1. chalcopyrite GaCuTe₂: BEEF-vdW (remark: without LO-TO splitting) maximum zone-center phonon frequency (no LO-TO splitting) 194 cm^-1
2. tetragonal ULi₃O₄ in I4/mmm, uniaxial [100] strain of +3%: PET-OMat-S (machine-learned potential) (remark: without LO-TO splitting) maximum zone-center phonon frequency (no LO-TO splitting) 601 cm^-1
3. Ga4NP2Sb in P3m1: DFT-HSE06 (remark: without LO-TO splitting) maximum zone-center phonon frequency (no LO-TO splitting) 615 cm^-1
4. CsMnSe2 in I-4m2: DFT-HSE06 (remark: without LO-TO splitting) maximum zone-center phonon frequency (no LO-TO splitting) 235 cm^-1
5. tetragonal SnPb₃SeTe₃ in P4/mmm: PET-OMat-S (machine-learned potential) (remark: without LO-TO splitting) maximum zone-center phonon frequency (no LO-TO splitting) 117 cm^-1
6. trigonal IrRuMoO₆ in P3m1, under biaxial strain of -1% in the (0001) plane: DFT-r2SCAN (remark: without LO-TO splitting) maximum zone-center phonon frequency (no LO-TO splitting) 622 cm^-1
7. orthorhombic PdFeMn₂ in Pmm2, at 4 gigapascals: DFT-HSE06 (remark: doubtful: the cells may be in different spin or electronic states, so their differences needn't come from the stated change; without LO-TO splitting) maximum zone-center phonon frequency (no LO-TO splitting) 278 cm^-1
8. rhombohedral Al₃Cu₃Co in R3m: PET-OMat-S (machine-learned potential) (remark: without LO-TO splitting) maximum zone-center phonon frequency (no LO-TO splitting) 339 cm^-1